## C10H13Cl3CoN4 (space group Cc)
r2SCAN+rVV10 shifted to the HSE06 gap results
zero-frequency electronic refractive index: 1.73
high-frequency dielectric constant ε_∞: 3.01
index of refraction n for 589 nm light: 1.77
Δn (long-wavelength limit): 0.287
birefringence at 589 nm: 0.314
ν_d: 29

## CsCuPaTe₃ (space group Cmcm)
r2SCAN+rVV10 results
largest spin magnetic moment in an atom-centered sphere: 1.06 μB

## CaIn₂PbBr₆ (space group R3), +3% uniaxial strain along [0001], other dimensions held
DFT-PBEsol results
wavenumber of the lowest-lying optical phonon at the Brillouin zone centre (negative if imaginary): 34.95 1/cm
average electronic part of the relative permittivity: 4.351
n_avg (long-wavelength limit, mean over directions): 2.086
birefringence (n_e − n_o): -0.024

## Ba2Mn(OH)6 (space group P21/c)
r2SCAN+U results
square root of the per-axis mean-square displacement (MSD) of Ba at 0 K: 0.040 Å
square root of the per-axis mean-square displacement (MSD) of Mn at 0 K: 0.048 Å
square root of the per-axis mean-square displacement (MSD) of O at 0 K: 0.071 Å
square root of the per-axis mean-square displacement (MSD) of H at 0 K: 0.143 Å

## Pmmn Cu₃Al(100)/P3₂21 SiO₂(01-11)
r2SCAN+rVV10 results
minimum interfacial distance: 1.82 Å
interfacial dipole shift: 0.175 eV

## LaAgOS (space group P4bm)
DFT-r2SCAN results
remark: without LO-TO splitting
maximum zone-center phonon frequency (no LO-TO splitting): 544 1/cm

## Sc₃TeSe₂ (space group Immm)
DFT-r2SCAN results
nearest-neighbour Sc–Se distance: 2.68 Å
nearest-neighbour Sc–Te distance: 2.81 Å

## Li₄PbPtO₆ (space group C2)
DFT-r2SCAN results
number of 6s electrons per lead atom in filled states: 1.0
centre of gravity of the occupied Pb 6s states with respect to the top of the valence band: -7.30 eV
number of 6p electrons per lead atom in filled states: 0.9
centre of gravity of the occupied Pb 6p states with respect to the top of the valence band: -4.32 eV
number of 5d electrons per platinum atom in filled states: 7.6
centre of gravity of the occupied Pt 5d states with respect to the top of the valence band: -3.52 eV

## Sc₆PuO₁₂ (space group R-3)
DFT-r2SCAN results
m_h (∥ ab): 29 m₀
effective hole mass along the crystallographic c axis: 11 m₀

## CeFeGe3 (space group I4mm), +2% uniaxial strain along [001], other dimensions held
DFT (LDA) results
calculated VBM–CBM gap: 0.00 eV
observed: unstrained CeFeGe3 (BaNiSn3 type, I4mm): band gap 0 eV (a metal, no gap)

## Hf2TiCu (space group P4/mmm)
DFT-r2SCAN results
nearest-neighbour Hf–Cu distance: 2.82 Å
nearest-neighbour Hf–Ti distance: 2.99 Å

## P-4m2 AlInAs₂(100) [zincblende (110)] with a Fdd2 Ba₃P₄(110) overlayer
r2SCAN+rVV10 with HSE06 band edges results
hole barrier from Ba₃P₄ into AlInAs₂: 0.44 eV
electron barrier from AlInAs₂ into Ba₃P₄: 0.11 eV

## CaYGa₂Al₂ (space group P-3m1)
DFT-r2SCAN results
mean Ca Bader volume: 15.6 Å3
mean Y Bader volume: 17.1 Å3
mean Ga Bader volume: 34.9 Å3
mean Al Bader volume: 16.8 Å3

## OsPS (space group P2₁/c)
r2SCAN + SOC results
remark: The undoped crystal's own electrons and holes change the coefficient by 10 μV/K or more up to 10¹⁹ per cm³ at 900 K, and the second set's often at heavier doping and lower temperature too. Those values hang on the gap, and on giving electrons and holes the same relaxation time. r2SCAN usually makes a gap too narrow. HSE06 gives these bands a gap of 1.56 eV
intrinsic S(600 K) along the σ_max axis: -220 uV/K
intrinsic S(900 K) along the σ_max axis: -185 uV/K
S (undoped, second-best conducting axis, 600 K): 475 uV/K
S (undoped, second-best conducting axis, 900 K): 382 uV/K
Seebeck coeff. (intrinsic, 3rd most conductive direction, 600 K): -173 uV/K
Seebeck coeff. (intrinsic, 3rd most conductive direction, 900 K): -174 uV/K

## NaCoPO₄ (space group Pnma)
r2SCAN+U results
mean Na Bader volume: 7.7 Å3
mean Co Bader volume: 9.9 Å3
mean P Bader volume: 2.8 Å3
mean O Bader volume: 13.8 Å3

## Nb(PF₆)F₄ (space group P-1)
r2SCAN+rVV10 shifted to the HSE06 gap results
589 nm refractive index along an indicatrix axis inclined at 40° to b: 1.48
index of refraction at 5° to the a-axis for a wavelength of 589 nm: 1.49
index of refraction at 589 nm for light polarized 41° from the c-axis: 1.52

## C₃₂H₃₆AsClNO₄Rh (space group P1)
r2SCAN+rVV10 results
effective mass of electrons at an angle of 15° to [10−1]: 7.2 m₀
effective mass of electrons at an angle of 12° to [1−11]: 14 m₀
effective mass of electrons at an angle of 18° to [011]: 34 m₀

## Cd₂Mg₂SeTe₃ (space group P3m1)
DFT-HSE06 results
formation enthalpy: -0.87 eV atom⁻¹

## La₄Se₃S(201) (space group Cmmm), outermost layer La, subsurface La₂Se₃S
r2SCAN+rVV10 results
γ_surf: 0.75 J m⁻²

## Ca₂Ni₃CuGaSi (space group P3m1)
DFT-HSE06 results
calculated VBM–CBM gap: 0.00 eV

## rutile SnO₂ (space group P4₂/mnm), oxygen divacancy (v_O–v_O)
DFT-r2SCAN results
E_b (positive means attraction) for (v_O–v_O) (q = +2) from v_O (q = +1) + v_O (q = +1): 1.52 eV

## CsAgH₂I₄ (space group I422)
DFT-r2SCAN results
effective mass of electrons: 0.28 m₀

## BaSr₅Pt₃ (space group P2/m)
DFT-r2SCAN results
formation enthalpy: -0.70 eV atom⁻¹

## BiCu₃Ni₄O₁₂ (space group Im-3)
DFT-r2SCAN results
compression modulus: 220 GPa